Computed values

Q: What does HSE06 + spin-orbit coupling give for CaCuSb (space group P6₃/mmc, No. 194)?
A: The undoped Seebeck coefficient at 300 K in the density-of-states scattering model is 184 μV K⁻¹, the undoped Seebeck coefficient at 600 K in the density-of-states scattering model is 106 μV K⁻¹ and the undoped Seebeck coefficient at 900 K in the density-of-states scattering model is 78 μV K⁻¹.

Task: estimate the r2SCAN result for Nb₅VRu₄ (space group C2/m, No. 12).
Answer: plasma frequency 3.51 eV, Fermi-surface rms average of v_F 3.36 ×10⁵ m/s, bulk resistivity × electron mean free path 15.0 ×10⁻¹⁶ Ω m², lowest plasma frequency ω_p 2.46 eV, maximum plasma frequency 4.79 eV and product of bulk resistivity and mean free path (ρ_0λ) along the optimal axis 7.88 ×10⁻¹⁶ Ω m²

Task: estimate the LDA result for C6H4Br2S (space group P21/c) (at 1.5 GPa) (remark: doubtful).
Answer: electron effective mass m* 4.81 mₑ

Q: What does r2SCAN give for ZnInAlS₄ (space group I4̄, No. 82)?
A: The frequency of the lowest Γ-point optical mode (negative values denote imaginary frequencies) is 91.07 1/cm, the ⟨ε_∞⟩ is 5.101, the long-wavelength index of refraction (isotropic average) is 2.259 and the Δn (n_e − n_o) is -0.013.

Q: What does r2SCAN give for the point defect Hᵢ× in Mg₄Pt₂Ag (space group R3̄m, No. 166) (28-atom host supercell, chemical potentials taken from the elemental phases)?
A: The formation enthalpy is -0.04 eV.

Task: estimate the MACE-MPA-0 (machine-learned potential) result for Ta5Pd2 (space group I4/mmm).
Answer: frequency of the lowest Γ-point optical mode (negative values denote imaginary frequencies) 61.58 1/cm

Q: What does r2SCAN+rVV10 give for RbVS₂ (space group C2/c, No. 15)?
A: The theoretical minimum direct band gap is 0.64 eV.

Q: What does HSE06 give for the chlorine–vacancy pair moving on the tellurium sublattice in ZnTe (zinc-blende, triply positive) (remark: The guest and the vacancy have formal charges of one sign, so they may repel, and be kept together only by the definition; The lowest form's or the saddle's largest moves, in the smaller cell and then in HSE06, add up to over 0.8 Å, so HSE06's value is less sure; this method missed its lab check)?
A: The three-dimensional diffusion barrier is 1.36 eV.

Task: estimate the HSE06 result for BaIrO3 (space group C2/c).
Answer: formation energy from the elements -1.57 eV per atom

Task: estimate the r2SCAN+rVV10 result for BiGaAlSe₄ (space group P4/nnc, No. 126).
Answer: m*_DOS (electrons) 3.0 mₑ, effective density of states in the conduction band at 300 K 1.3e+20 per cm³, E_CB2 − E_CB1 0.00 eV, hole mass 1.8 mₑ, effective hole mass for density of states calculations 3.9 mₑ and N_v at 300 K 1.9e+20 per cm³

Task: estimate the r2SCAN result for CaPtGa₅ (space group P4/mmm, No. 123).
Answer: theoretical band gap E_g 0.00 eV

Q: What does RPBE give for Zr₂AlC MAX phase (space group P6₃/mmc, No. 194) (compare: mixture)?
A: The volume V from the Hammer–Hansen–Nørskov functional (RPBE) is 17.72 A^3/atom and the ΔE_f (RPBE) is -0.659 eV per atom.